AgBiO2 (No. 11) by GW (G0W0@r2SCAN) -> Z factor at the valence band edge 0.75, quasi-particle pole strength at the conduction band bottom 0.81
Cu2GaAlSe4 (No. 121) by GW (G0W0@r2SCAN) -> Z factor at the valence band edge 0.72, quasi-particle pole strength at the conduction band bottom 0.79
MgAgAs-type LuNiSb by GW (G0W0@r2SCAN) -> Z factor at the valence band edge 0.77, quasi-particle pole strength at the conduction band bottom 0.72
Ag2HgO2 (P43212) by GW (G0W0@r2SCAN) -> Z factor at the valence band edge 0.73, quasi-particle pole strength at the conduction band bottom 0.75
ZrIrBi (No. 216) by GW (G0W0@r2SCAN) -> Z factor at the valence band edge 0.76, quasi-particle pole strength at the conduction band bottom 0.79
AgCuZnSnSe4 (I-4) by GW (G0W0@HSE06) -> Z factor at the valence band edge 0.74, quasi-particle pole strength at the conduction band bottom 0.78
Cu2CdGeTe3S (Cm) by GW (G0W0@HSE06) -> Z factor at the valence band edge 0.76, quasi-particle pole strength at the conduction band bottom 0.78